Simulation summary

hybrid DFT (HSE06) run on columbite NiNb2O6, (100) surface plane, terminated by half a layer of Ni over O, from the bulk band edges finished: valence band maximum below the vacuum level = 6.57 eV
r2SCAN+U run on Ca4Fe9O17 in P1 finished: elastic constant C45 = 0.0 GPa, elastic constant C46 = 0.4 GPa, elastic constant C56 = 0.0 GPa
DFT (r2SCAN) run on Y2RuO6 in P21/c, at 300 K finished: ω at 50% κ_ph accumulation = 49 cm^-1, ω at 90% κ_ph accumulation = 150 cm^-1
PET-OMat-S (machine-learned potential) run on Li2HCl in R-3m, +3% (0001) biaxial strain finished: atomic volume = 13.8 Å³/atom
DFT (r2SCAN) run on La2Zn2Sn3 in Cmcm finished: average volume of lanthanum atoms by Bader partitioning = 24.6 Å³, average volume of zinc atoms by Bader partitioning = 18.6 Å³, average volume of tin atoms by Bader partitioning = 31.8 Å³
DFT (r2SCAN) run on In3AuAl3Ge2 in P-62m finished: atomic volume = 20.0 Å³/atom
EAM (force field) run on FeCo2Pd in P4mm finished: elastic stiffness constant C44 = 98.41 GPa, Poisson's ratio (Voigt–Reuss–Hill average) = 0.365, v_L (polycrystal) = 5.045 km s⁻¹, polycrystalline shear wave velocity = 2.327 km s⁻¹, θ_D from the mean sound velocity = 338.2 K
r2SCAN+rVV10 run on antiperovskite La3InN in Pm-3m finished: ε_1 at 633 nm = -4.6, imaginary part of the relative permittivity at 633 nm = 18
r2SCAN+D3(BJ) run on CaGa2SiN4 in I-42m finished: frequency of the lowest Γ-point optical mode (negative values denote imaginary frequencies) = 200.7 cm^-1, mean electronic dielectric constant ε_∞ = 5.334, static refractive index n(0) averaged over directions = 2.309, linear birefringence (e-ray index minus o-ray index) = -0.057
DFT (r2SCAN) run on Cu3MnSe2S2 in Cmm2 finished: rms displacement of Se along the a axis at 298 K = 0.104 Å, rms displacement of Se along the b axis at 298 K = 0.112 Å, u_rms,∥c(Se, 298 K) = 0.108 Å, rms displacement of S along the a axis at 298 K = 0.108 Å, rms displacement of S along the b axis at 298 K = 0.104 Å, u_rms,∥c(S, 298 K) = 0.108 Å
HSE06 with spin-orbit coupling run on LuPtN in F-43m finished: E_g (HSE06+SOC) = 0.00 eV, E_inv (HSE06, negative for inverted bands) = -3.73 eV, topological gap (HSE06) = 0.00 eV
DD-RSH-CAM+SOC run on ordered YHf0.5Zr0.5NO2 in C2 finished: theoretical min. direct gap = 4.824 eV